Computed values

We ran PBEsol+DMFT at 600 K with a fixed double counting on CrV3Zr4As4 (P4/mmm, #123) and found that its magnetic-ion character at the poorer band edge in DMFT, set to 0 if gapless or if a wide band determines the gap is 0.00 %.